{"compound": "monoclinic Sr2MnBiO6", "space_group": "C2/m", "method": "r²SCAN", "volume of the conventional unit cell [Å³]": 263.7, "number of atoms in the cell": 20}
{"compound": "trigonal Se", "space_group": "P3121", "method": "PBE+D3(BJ)", "remark": "doubtful: it relaxed to a cell whose proportions differ from the given one's by over 8%", "volume of the conventional unit cell [Å³]": 73.16, "number of atoms in the cell": 3, "volume per atom [Å³]": 24.39}
{"compound": "orthorhombic SrAg2SnS4", "space_group": "I222", "method": "PET-OMat-S+D3(BJ) (machine-learned potential)", "volume of the conventional unit cell [Å³]": 371.7, "number of formula units Z": 2}
{"compound": "ZrTiN2", "space_group": "P-6m2", "method": "r²SCAN", "volume of the conventional unit cell [Å³]": 43.27, "number of atoms in the cell": 4}
{"compound": "tetragonal WPt2", "space_group": "I4/mmm", "method": "rev-vdW-DF2", "volume of the conventional unit cell (6 atoms) [Å³]": 93.66}
{"compound": "monoclinic CuSbI4", "space_group": "P2/m", "method": "LDA", "volume of the conventional unit cell (Z = 1) [Å³]": 195.0, "volume per atom [Å³]": 32.50}
{"compound": "monoclinic Ge4S5Te3", "space_group": "Cm", "method": "PET-OMat-S (machine-learned potential)", "remark": "doubtful: it relaxed to a cell whose proportions differ from the given one's by over 8%", "volume of the conventional unit cell [Å³]": 586.5, "number of formula units Z": 2}
{"compound": "orthorhombic CoBiS", "space_group": "Pmn2_1", "method": "r2SCAN+rVV10", "volume of the conventional unit cell [Å³]": 107.9, "number of formula units Z": 2, "volume per atom [Å³]": 17.99}
{"compound": "TiHfZr7", "space_group": "P-6m2", "method": "PBEsol", "volume of the conventional unit cell (Z = 1) [Å³]": 192.4}
{"compound": "rhombohedral KNbWO6", "space_group": "R3m", "method": "r²SCAN", "volume of the conventional unit cell (hexagonal axes, Z = 3) [Å³]": 364.2, "volume per atom [Å³]": 13.49}
{"compound": "rhombohedral Cd3MgSe4", "space_group": "R3m", "method": "PET-OMat-S (machine-learned potential)", "volume of the conventional unit cell (hexagonal axes) [Å³]": 699.4, "number of formula units Z": 3}
{"compound": "TiCu2Al3", "space_group": "Pm", "method": "optPBE-vdW", "volume of the conventional unit cell (6 atoms) [Å³]": 88.29}
{"compound": "gaspéite (NiCO3)", "method": "BLYP", "volume of the conventional unit cell (hexagonal axes, Z = 6) [Å³]": 287.4}
{"compound": "orthorhombic Mg3RhZn", "space_group": "Pmmn", "method": "r²SCAN", "volume of the conventional unit cell [Å³]": 180.6, "number of formula units Z": 2}
{"compound": "Sr4Ir4Ga2PbGe", "space_group": "I4mm", "method": "r²SCAN", "volume of the conventional unit cell (Z = 2) [Å³]": 584.1}
{"compound": "orthorhombic HfRuNiZn", "space_group": "Pmmm", "method": "PET-OMat-S (machine-learned potential)", "volume of the conventional unit cell (4 atoms) [Å³]": 58.52, "volume per atom [Å³]": 14.63}